cubic perovskite barium ruthenate (Pm-3m), under 12 GPa; DFT-r2SCAN; bulk elastic modulus: 226 GPa
CuInNiRh (F-43m); DFT-r2SCAN; bulk elastic modulus: 174 GPa
MoS$_4$Zr (C2/m); r2SCAN+D3(BJ); bulk elastic modulus: 44 GPa
Ga$_6$InP$_6$Sb (R3m); PET-OMat-S (machine-learned potential); bulk elastic modulus: 65 GPa